Simulation summary

PET-OMAD-S (machine-learned potential) gives MoP (P-6m2) a unit-cell volume of 28.15 Å³, a number of atoms in the cell of 2 and a volume per atom of 14.08 Å³.
r2SCAN gives monoclinic ScBS3 (#12) a unit-cell volume of 332.0 Å³ and a number of formula units Z of 4.
HSE06 predicts that GaV3O9 (C2/c) has a unit-cell volume of 790.9 Å³ and a number of atoms in the cell of 52.
PET-OMat-S (machine-learned potential) predicts that monoclinic Nb3VB4 (#6) has a unit-cell volume (Z = 1) of 88.23 Å³.
MACE-MPA-0 (machine-learned potential) predicts that monoclinic Al5InN6 (#10) has a unit-cell volume of 111.4 Å³, a number of atoms in the cell of 12 and a volume per atom of 9.286 Å³.
r2SCAN+rVV10 predicts that WRe3O12 (Pmm2) has a unit-cell volume of 192.2 Å³, a number of formula units Z of 1 and a volume per atom of 12.01 Å³.
r2SCAN+U gives monoclinic Fe21Ga7O40 (#5) a unit-cell volume (136 atoms) of 1462 Å³.
PET-OMAD-S (machine-learned potential) predicts that hexagonal Ta2NbN3 (#189) has a unit-cell volume of 63.89 Å³, a number of formula units Z of 1 and a volume per atom of 10.65 Å³.